| Formula | Functional | Result |
|---|---|---|
| Cu-substituted AuSn4 (2 of 4 Au sites) | r2SCAN | relative volume of formation -1.04 %; formation enthalpy -0.0195 eV/atom; E(compound) − E(competing phases) 0.042 eV/atom |
| CuBi | r2SCAN | relative volume of formation -6.84 %; formation enthalpy 16.32 kJ/mol; E(compound) − E(competing phases) 16.4 kJ/mol |